Computed values

DFT-PBEsol run on Fe14AlGa (space group Cmmm) finished: total moment μ_tot = 29.45 μB per formula unit
DFT (r2SCAN) run on Rh₂CaSe₄ (space group No. 62) finished: net moment = 0.00 μB/formula unit
r2SCAN+rVV10 run on Bi₂ErO₄I (space group No. 123) (remark: 4f moments left out) finished: total spin moment = 0.00 μB/formula unit
DFT (r2SCAN) run on Ir₄Pr₃Si₄ (space group No. 71) (remark: 4f moments left out) finished: total magnetic moment = 0.00 μB per formula unit
DFT (r2SCAN) run on Mn₆LaSiO₁₂ (space group No. 148) finished: total magnetic moment per formula unit = 1.0 μB
DFT-PBEsol run on fct PtCo finished: total magnetization per formula unit = 2.18 μ_B
DFT (r2SCAN) run on MnZr₄N₂ (space group No. 139) finished: magnetic moment per formula unit = 0.00 μB
r2SCAN+rVV10 run on ZnVSrF₆ (space group No. 149) finished: total moment μ_tot = 3.00 μB per formula unit
hybrid DFT (HSE06) run on Sc₂GeTe₄ (space group No. 12) finished: total magnetization per formula unit = 0.00 μ_B
revTPSS run on C15 Mo₂Zr (space group No. 227) finished: net moment = 0.00 μB/formula unit
DFT (r2SCAN) run on ThLa₃O₆I (space group No. 12) finished: magnetic moment = 0.00 μB per formula unit
DFT (r2SCAN) run on Co₃Mo₂ (space group No. 166) (remark: another spin order may be lower) finished: total spin moment = 6.18 μB per formula unit